baddeleyite (ZrO2), V_Zr-Ti_Zr associate; DFT-HSE06 (remark: the host may rearrange around Ti_Zr–v_Zr(0); Ti_Zr–v_Zr can rearrange into a lower defect; shallow levels aren't counted); highest stable charge state q_max 0 e
SrAu2F12 (P-4m2); DFT-HSE06; high-frequency dielectric constant 2.37; index of refraction (n) 1.54; optical birefringence 0.016; reflectance in the transparent region below the gap 0.045; high-frequency polarizability α∞ 18.0 Å³ per formula unit
C14H18N2O (P-1); r2SCAN+rVV10; bulk/shear modulus ratio 2.33; compressional wave velocity 3.74 km s⁻¹; vt 1.95 km s⁻¹; average sound velocity 2.19 km s⁻¹; Debye temperature 321 K; theoretical minimum κL 1.0 W/(m·K)
alpha-Na2S2 (P-62m), holes; r2SCAN + SOC (remark: The undoped crystal's own electrons and holes change the coefficient by 10 μV/K or more up to 10¹⁸ per cm³ at 900 K, and the second set's often at heavier doping and lower temperature too. Those values hang on the gap, and on giving electrons and holes the same relaxation time. r2SCAN usually makes a gap too narrow. HSE06 gives these bands a gap of 1.89 eV); maximum S²σ/τ at 300 K 11 ×10¹⁰ W/(m K² s); maximum S²σ/τ at 600 K 33 ×10¹⁰ W/(m K² s); maximum S²σ/τ at 900 K 54 ×10¹⁰ W/(m K² s)
GdY15O24 (C2); DFT-r2SCAN; compression modulus 148 GPa
NbCo3Al2 (P4/mmm); DFT-PBEsol; density of states within about 0.2 eV of the Fermi energy 0.534 states/eV per atom; Voigt–Reuss–Hill shear modulus 113.0 GPa; Young's modulus E in the Hill approximation 286.6 GPa; C11 342.5 GPa; C12 126.7 GPa; C13 147.1 GPa
cubic ScAl3(100)/chalcopyrite CaGeN2(100); r2SCAN+rVV10 with HSE06 band edges (remark: this method failed a lab check: a barrier's change between two metals on one substrate); barrier height ΦBn 1.82 eV; barrier height ΦBp 2.19 eV
Cmcm TiSi2(010) on R-3c Ba3W2O9(01-12); r2SCAN+rVV10 (remark: this method failed a lab check: work of separation); work of separation (WoS) 1.02 J m-2
SrLu2O4 (Pnma), Sr_i, in the growth that favours it most; r2SCAN with HSE06 band edges (remark: further charges may be stable); defect formation energy E^f for a mid-gap Fermi level 4.06 eV
hexagonal TaS2(0001)/monoclinic Ba3As14(011) junction; r2SCAN+rVV10 (remark: this method failed a lab check: work of separation); work of separation (WoS) 0.461 J m-2
ordered In0.75Al0.25P (R3m), +1.5% shear strain between [11-20] and [0001]; DFT-PBEsol; average distance from each atom to its closest neighbor 2.469 Å; shortest P–neighbor distance in the first coordination shell 2.358 Å; longest center-to-vertex distance in the P coordination polyhedron 2.556 Å
RbSiH2F3 (R3m); DFT-HSE06; computed Eg 7.82 eV
TiRh2P12 (C2/c); DFT-r2SCAN; mean net atomic charge of Ti from Bader analysis 1.49 e; mean net atomic charge of Rh from Bader analysis 0.04 e; mean net atomic charge of P from Bader analysis -0.13 e
ZnInAlTe2Se2 (P1); r2SCAN and r2SCAN+rVV10 (remark: signs depend on the cell's orientation); electro-optic coefficient r63 4.63 pm/V; electro-optic coefficient r52 3.72 pm/V; electro-optic coefficient r41 3.66 pm/V; electro-optic coefficient r11 0.87 pm/V; electro-optic coefficient r53 0.78 pm/V; electro-optic coefficient r42 -0.69 pm/V
LiCd2GaTe4 (I-42m); PBEsol+D3(BJ); average electron effective mass 0.13 m₀
Zr4Rh2N (Fd-3m); DFT-r2SCAN; elastic modulus c11 283 GPa; elastic modulus c12 122 GPa; elastic modulus c44 57.9 GPa
Y3ScZn8 (R3m); DFT-r2SCAN; real dielectric function ε1(633 nm) -9.6; imaginary part of the dielectric function at 633 nm 14
La2Te5 (Cmcm); r2SCAN+rVV10 (remark: metallic, and in good metals electrons carry most of the heat); bulk/shear modulus ratio 1.87; compressional wave velocity 3.44 km s⁻¹; vt 1.92 km s⁻¹; average sound velocity 2.14 km s⁻¹; Debye temperature 200 K; theoretical minimum κL 0.40 W/(m·K)
Lu2GeO5(1 1 0) surface (C2/c); r2SCAN+rVV10 (remark: about 0.5 eV more on a face of like energy); surface electron affinity (semilocal DFT) 3.12 eV; VBM depth below vacuum (semi-local functional) 7.38 eV
RbPt2S3 (R-3m), V_S; r2SCAN with HSE06 band edges; zero-phonon line for electron capture in charge state +1 1.60 eV; relaxation energy E_rel (electron capture, initial charge +1) 0.35 eV; average phonon energy for electron capture in charge state +1 20 meV; S (Huang–Rhys, lower bound) for e⁻ capture at q = +1 17.5; classical nonradiative multiphonon (NMP) barrier for electron capture in charge state +1 1.12 eV; free-to-bound emission peak (radiative electron capture, initial q = +1) 1.25 eV
CoIr (P-6m2); DFT-r2SCAN; compression modulus 287 GPa
In2SiS (P3m1); DFT-r2SCAN; E_form -0.19 eV/atom
Pb5S2I6 (C2/m); LAK; E_form -0.77 eV/atom
V7Fe9Sb8 (F-43m); DFT-r2SCAN; modulus of rigidity 42 GPa; tensile modulus 108 GPa
ScCmCl6 (C2); r2SCAN+rVV10; energy above the convex hull 58 meV atom⁻¹; atomization energy per atom 4.54 eV/atom; theoretical density 3.66 g/cm3; total moment μ_tot 7 μB per formula unit; spin-orbit-corrected formation energy per atom -2.502 eV/atom
CsCuCdF6 (Imma); DFT-r2SCAN; mean net atomic charge of Cs from Bader analysis 0.95 e; mean net atomic charge of Cu from Bader analysis 1.77 e; mean net atomic charge of Cd from Bader analysis 1.52 e; mean net atomic charge of F from Bader analysis -0.71 e
Cs2NaMnH6 (P-3m1), -3% biaxial strain in the (0001) plane; mBJ; maximum site-projected spin moment 1.842 μB
Cr2Ga3Si (P4/mmm); DFT-r2SCAN; theoretical density 6.02 g/cm3; signed distance to the hull of all other phases (positive above) 203 meV atom⁻¹; atomization energy per atom 3.31 eV/atom; density of states at the Fermi energy 0.41 per eV per atom
antifluorite Li2Te; DFT-r2SCAN; unit cell dimension a 6.512 Å; theoretical density 3.403 g/cm3; average distance from each atom to its closest neighbor 2.820 Å; shortest Li–neighbor distance in the first coordination shell 2.820 Å; longest center-to-vertex distance in the Li coordination polyhedron 2.820 Å [measured: a = 6.51 Å (cF12), density 3.39 g/cm³ (fluorite, X-ray)]
Rb3Ca2PuO6 (C2/m); r2SCAN shifted to the HSE06 gap; RI (λ = 589 nm, ⊥ ab plane) 1.82; real part of the refractive index for E ∥ a at 589 nm 1.88; nb(589 nm) 1.88
Ba2Sb2O5 (P2_1/c); DFT-r2SCAN; electron effective mass at 3° from the normal to the ab plane 0.41 m₀; electron mass 3° off the a-axis 0.78 m₀; effective electron mass in the b direction 0.93 m₀
Cd6S3Se2Te (P3m1); DFT-PBEsol; lowest ω_opt(Γ) (< 0 if imaginary) 20.00 cm^-1